Task: estimate the r2SCAN result for KPd2F5 (Pnma).
Answer: mean on-site interatomic force constant (IFC) for K 27 N/m, mean on-site interatomic force constant (IFC) for Pd 304 N/m and mean on-site interatomic force constant (IFC) for F 115 N/m

Task: estimate the r²SCANh result for Ba8CrZn7As8F8 (I-4m2).
Answer: ΔHf -2.1 eV atom⁻¹

Task: estimate the r²SCAN+U+rVV10 shifted to the HSE06 gap result for CsLiMoBr6 (C2).
Answer: index of refraction at 30° to the a-axis for a wavelength of 589 nm 1.89, refractive index at 589 nm for light polarized along b 1.98 and principal index of refraction at λ = 589 nm with vibration direction 31° from c 2.19

Q: What does HSE06 give for CrSb3(PO4)6 (R3, No. 146)?
A: The theoretical Eg^dir is 4.16 eV and the theoretical SOC-corrected band gap is 4.11 eV.

Task: estimate the r2SCAN result for Ta6NiRh5 (Immm, No. 71).
Answer: interband part of Im ε(ω) at a photon energy of 0.5 eV 53, interband part of Im ε(ω) at a photon energy of 0.75 eV 34, interband part of Im ε(ω) at a photon energy of 1 eV 27, interband part of Im ε(ω) at a photon energy of 1.25 eV 24, interband part of Im ε(ω) at a photon energy of 1.5 eV 22 and interband part of Im ε(ω) at a photon energy of 2 eV 27

Q: What does r²SCAN+rVV10 give for Hg3TiO2F6 (R-3m, No. 166)?
A: The E_hull is 0.0 meV atom⁻¹, the energy of cohesion is 3.69 eV atom⁻¹, the ρ is 7.76 g/cm^3 and the spin-orbit-corrected formation energy per atom is -2.166 eV atom⁻¹.

Task: estimate the r²SCAN+rVV10 with HSE06 band edges result for tetragonal CdSnAs2(110)/zinc-blende BN(110).
Answer: VBO (CdSnAs2 relative to BN) 2.16 eV and CBO (CdSnAs2 relative to BN) -3.45 eV

Task: estimate the r²SCAN+rVV10 with HSE06 band edges result for a vacant Te site (Va_Te) in ordered Sn0.5Ge0.5Te (Pnma, No. 62) (site 4c at 0.39 0.25 0.66, in the growth that favours it most) (remark: further charges may be stable).
Answer: formation energy (EF = Eg/2) 1.66 eV

Task: estimate the r²SCAN+rVV10 result for ScZrSb2 (I4_1/amd, No. 141).
Answer: Sc 3d electron count per atom (filled states) 1.9, occupied Sc 3d band center relative to the Fermi level -2.62 eV, Zr 4d electron count per atom (filled states) 3.1, occupied Zr 4d band center relative to the Fermi level -2.79 eV, Sb 5s electron count per atom (filled states) 1.6 and occupied Sb 5s band center relative to the Fermi level -10.03 eV

Task: estimate the r2SCAN result for La4CoRu (P2_1/c, No. 14).
Answer: net magnetization 0.0 μB/atom

Task: estimate the r²SCAN+rVV10 with HSE06 band edges result for tetragonal MgF2(100)/3R-CuCrO2(1-102).
Answer: VBO (MgF2 relative to CuCrO2) -5.27 eV and CBO (MgF2 relative to CuCrO2) 1.10 eV

Q: What does r²SCAN+rVV10 give for amorphous 74.5ZnO·19.1SnO2·6.4In2O3 (remark: a learned potential made the glass)?
A: The mass density is 6.074 g/cm^3, the Young's modulus of elasticity is 104.980 GPa, the average cation coordination is 4.687, the average bond length is 2.034 Å and the energy of formation is -1.635 eV atom⁻¹.